Computed values

r2SCAN meta-GGA run on LaMg2Ni9 (R-3m) finished: Mg NQCC (absolute value) = 0.327 MHz, highest NQR transition frequency for Mg = 0.098 MHz
r2SCAN meta-GGA run on SrNbH5 (Pnnm) finished: Nb NQCC (absolute value) = 36.4 MHz, highest NQR transition frequency for Nb = 6.05 MHz
r2SCAN meta-GGA run on SrMg2F6 (P-31m) finished: Mg NQCC (absolute value) = 1.56 MHz, highest NQR transition frequency for Mg = 0.469 MHz, F-site Vzz = -2.64 ×10²¹ V/m², asymmetry parameter of the electric field gradient at F = 0.26
r2SCAN+rVV10 run on RbSe3S (P-1) finished: S NQCC (absolute value) = 32.7 MHz, highest NQR transition frequency for S = 18.0 MHz
r2SCAN meta-GGA run on Y2BeAlBO7 (P2_1) finished: Al NQCC (absolute value) = 3.64 MHz, highest NQR transition frequency for Al = 1.03 MHz, B-site Vzz = -0.67 ×10²¹ V/m², asymmetry parameter of the electric field gradient at B = 0.69, B NQCC (absolute value) = 0.657 MHz, highest NQR transition frequency for B = 0.354 MHz
r2SCAN meta-GGA run on Ba2Ag6InAl (C2/m) finished: In NQCC (absolute value) = 156 MHz, highest NQR transition frequency for In = 26.0 MHz, Al-site Vzz = 2.03 ×10²¹ V/m², asymmetry parameter of the electric field gradient at Al = 0.28, Al NQCC (absolute value) = 7.19 MHz, highest NQR transition frequency for Al = 2.13 MHz
r2SCAN meta-GGA run on CaScSn (P4/nmm) finished: Sc NQCC (absolute value) = 4.19 MHz, highest NQR transition frequency for Sc = 0.898 MHz, Sn-site Vzz = 2.06 ×10²¹ V/m², asymmetry parameter of the electric field gradient at Sn = 0.00
r2SCAN meta-GGA run on CsRuTeO6 (Imma) finished: Ru NQCC (absolute value) = 90.4 MHz, highest NQR transition frequency for Ru = 26.9 MHz, Te-site Vzz = 11.0 ×10²¹ V/m², asymmetry parameter of the electric field gradient at Te = 0.56
r2SCAN meta-GGA run on Cu5GaAl2 (I4/mmm) finished: Al NQCC (absolute value) = 1.13 MHz, highest NQR transition frequency for Al = 0.339 MHz
r2SCAN meta-GGA run on La2Rh4ZnGa3 (P-4m2) finished: Zn NQCC (absolute value) = 2.25 MHz, highest NQR transition frequency for Zn = 0.674 MHz
r2SCAN meta-GGA run on ScZrPd2 (P4/mmm) finished: Pd NQCC (absolute value) = 3.11 MHz, highest NQR transition frequency for Pd = 0.933 MHz
r2SCAN+U run on CrNb2O6 (C2/c) finished: Nb NQCC (absolute value) = 34.0 MHz, highest NQR transition frequency for Nb = 5.46 MHz
r2SCAN meta-GGA run on BaSrPdF6 (Aea2) finished: Sr NQCC (absolute value) = 30.4 MHz, highest NQR transition frequency for Sr = 5.05 MHz
r2SCAN meta-GGA run on LaIrGeP (P4/nmm) finished: Ge NQCC (absolute value) = 10.5 MHz, highest NQR transition frequency for Ge = 1.76 MHz, P-site Vzz = 5.63 ×10²¹ V/m², asymmetry parameter of the electric field gradient at P = 0.00
r2SCAN+U run on BaNi2V2O8 (R-3) finished: Ni NQCC (absolute value) = 1.30 MHz, highest NQR transition frequency for Ni = 0.651 MHz, V-site Vzz = -0.26 ×10²¹ V/m², asymmetry parameter of the electric field gradient at V = 0.00, V NQCC (absolute value) = 0.325 MHz, highest NQR transition frequency for V = 0.070 MHz
r2SCAN+rVV10 run on Y6GeSb2Se3 (C2/m) finished: Sb NQCC (absolute value) = 28.1 MHz, highest NQR transition frequency for Sb = 8.34 MHz
r2SCAN meta-GGA run on MnPd4Au4 (I4/mmm) finished: Pd NQCC (absolute value) = 37.6 MHz, highest NQR transition frequency for Pd = 11.2 MHz
r2SCAN+rVV10 run on 1T-ZrS2 finished: S NQCC (absolute value) = 0.149 MHz, highest NQR transition frequency for S = 0.075 MHz
r2SCAN meta-GGA run on SrGa2As2O7 (R32) finished: Ga NQCC (absolute value) = 16.3 MHz, highest NQR transition frequency for Ga = 8.14 MHz, As-site Vzz = -25.9 ×10²¹ V/m², asymmetry parameter of the electric field gradient at As = 0.00, As NQCC (absolute value) = 195 MHz, highest NQR transition frequency for As = 97.3 MHz
r2SCAN meta-GGA run on PrCo2Ge2 (I4/mmm) finished: Ge NQCC (absolute value) = 45.1 MHz, highest NQR transition frequency for Ge = 7.51 MHz
r2SCAN+rVV10 run on K2ScInI6 (R3) finished: In NQCC (absolute value) = 18.0 MHz, highest NQR transition frequency for In = 3.00 MHz
r2SCAN meta-GGA run on Ca8Ga2Al (Immm) finished: Al NQCC (absolute value) = 1.76 MHz, highest NQR transition frequency for Al = 0.498 MHz
r2SCAN meta-GGA run on CaY2ScSe4 (P2/m) finished: Sc NQCC (absolute value) = 0.983 MHz, highest NQR transition frequency for Sc = 0.193 MHz
r2SCAN meta-GGA run on Sc6As2Te3S (C2/m) finished: S NQCC (absolute value) = 1.78 MHz, highest NQR transition frequency for S = 0.917 MHz